DFT results

With HSE06 + SOC, we obtain for Nb$_{2}$Ir$_{2}$InSb (I-42d) a undoped conductivity over relaxation time (a, 600 K) of 0.00041 ×10¹⁸ per Ω m s, a undoped conductivity over relaxation time (a, 900 K) of 0.020 ×10¹⁸ per Ω m s, a undoped conductivity over relaxation time (c, 600 K) of 0.00024 ×10¹⁸ per Ω m s and a undoped conductivity over relaxation time (c, 900 K) of 0.012 ×10¹⁸ per Ω m s. Calculations on electrons in the conduction band of thulium oxysulfide (P-3m1) with r²SCAN + SOC yield a highest power factor over relaxation time (300 K) of 7.2 ×10¹⁰ W/(m K² s), a highest power factor over relaxation time (600 K) of 23 ×10¹⁰ W/(m K² s) and a highest power factor over relaxation time (900 K) of 44 ×10¹⁰ W/(m K² s). With r²SCAN+rVV10, we obtain for Na2InAlTe4 (I-4) an energy above hull of 14 meV/atom, a cohesive energy of 3.09 eV/atom, a density of 4.14 g/cm³ and a formation energy with spin-orbit coupling of -0.749 eV/atom. Calculations on Fe5Si (Cmmm) with PET-OMat-S (machine-learned potential) yield a volume of 11.2 Å³/atom. With r²SCAN+rVV10, we obtain for SnNb2O5 (P21/c) a net magnetic moment of 0.00 μB/atom. With r2SCAN meta-GGA, we obtain for Sr$_{2}$HfZrO$_{6}$ (Fm-3m) a theoretical least direct gap with spin-orbit coupling of 4.06 eV. Calculations on stannite Ag$_{2}$CdGeSe$_{4}$ (I-42m) with PET-OMAD-S (machine-learned potential) yield a lowest optical phonon at the zone centre (negative if imaginary) of 27.84 cm⁻¹, a mean lattice thermal conductivity at 300 K of 0.690 W/(m K), a lattice thermal conductivity across the c axis at 300 K of 0.724 W/(m K), a lattice thermal conductivity along the c axis at 300 K of 0.622 W/(m K) and a mean lattice thermal conductivity at 300 K with a single isotope of each element of 0.694 W/(m K). Calculations on a Ge atom occupying a Ti lattice site in PZT 50/50 (R3m) (in the growth that favours it most) with r²SCAN with HSE06 band edges (remark: further charges may be stable) yield a formation energy with Fermi level in mid gap of 0.33 eV. With r²SCAN+rVV10, we obtain for BaMgSnS$_{4}$ (Fdd2) a distance to the next valence band of 0.00 eV. With r²SCAN + SOC, we obtain for holes in ErP (Fm-3m) (remark: The undoped crystal's own electrons and holes change the coefficient by 10 μV/K or more up to 10²⁰ per cm³ at 300 K, up to 10²¹ at 600 K and up to 10²¹ at 900 K, and the second set's often at heavier doping and lower temperature too. Those values, of which some even have their sign reversed, hang on the overlap, and on giving electrons and holes the same relaxation time. r2SCAN can close a real gap. In the DFT code and without spin-orbit coupling, HSE06 gives these bands no gap) a Seebeck coefficient at 900 K (doping 1e+18 per cm³) of -13 μV/K, a Seebeck coefficient at 900 K (doping 1e+19 per cm³) of -13 μV/K, a Seebeck coefficient at 900 K (doping 1e+20 per cm³) of -9 μV/K and a Seebeck coefficient at 900 K (doping 1e+21 per cm³) of 26 μV/K. Calculations on cubic LaNi$_{2}$(100) on hexagonal ZnO(10-10) with r²SCAN+rVV10 yield a shortest distance across of 2.24 Å. Calculations on the cubic HfC(100)/cubic RbF(100) interface with r²SCAN+rVV10 with HSE06 band edges (remark: this method failed a lab check: a barrier's change between two metals on one substrate) yield an electron barrier of 2.20 eV and a hole barrier of 5.55 eV. With r2SCAN meta-GGA, we obtain for LaMgNi (Pmma) a formation energy of -0.22 eV/atom. Calculations on Ag substituting for Pd (site 3 of 4) in Pd9NiIn2 (P4/mmm) (1 in 18) with TM yield a density of states within about 0.4 eV of the Fermi level of 0.882 states/eV per atom. With r2SCAN meta-GGA, we obtain for AgNb$_{2}$F$_{11}$ (Ibam) an electron mass (along a) of 4.2 m_e, an electron mass (along b) of 8.6 m_e and an electron mass (along c) of 16 m_e. Calculations on NiSnF$_{6}$ (R-3) (-3% uniaxial strain along [0001]) with HSE06 hybrid DFT yield a largest spin moment on one atom of 1.817 μB, an energy relative to the unstrained cell of 2.228 meV/atom and a uniaxial stress, positive in tension of -1.635 GPa.